ScSrKSi<sub>2</sub>O<sub>7</sub> in P2<sub>1</sub>/c by r2SCAN => electron effective mass along the b axis 2.8 mₑ, electron effective mass m* along a direction tilted 12° from the reciprocal axis a* 3.2 mₑ, m<sub>e</sub>* at 12° from c 3.5 mₑ
Cu<sub>5</sub>Bi<sub>2</sub>B<sub>4</sub>O<sub>14</sub> in P-1 by r2SCAN => electron effective mass m* along a direction tilted 13° from the reciprocal axis a* 11 mₑ, m<sub>e</sub>* (9° from [01−1]) 14 mₑ, m<sub>e</sub>* (6° from [111]) 34 mₑ